Calculated properties

1. CuAlO$_2$:Be ([Be] = 10^15 cm⁻³, growth temperature 700 °C, anion share 1, Cu share 1): VASP (PBEsol) log10 of the compensating charge density in cm⁻³ 14.08, supersaturation Δμ -0.713 eV
2. CuInSe$_2$:Mg ([Mg] = 10^19 cm⁻³, growth temperature 850 °C, anion share 1, Cu share 1): VASP (PBEsol with hybrid band edges) log10 of the compensating charge density in cm⁻³ 20.71, supersaturation Δμ -0.587 eV
3. Cu$_2$O doped to 10^15.8 cm⁻³ with strontium and grown at 620 °C with the anion chemical potential a fraction 0.8 of the way from the anion-poor to the anion-rich limit: HSE06 defect energies with PBEsol corrections (remark: an upper limit) log10 of the compensating charge density in cm⁻³ 12
4. Ga-doped (10^20.11 cm⁻³) GeSi with x_Si = 5% and a growth temperature of 650 °C: HSE (25% exact exchange in Si, 33% in Ge) defect energies with mass action (remark: an upper limit) log10 of the compensating charge density in cm⁻³ 12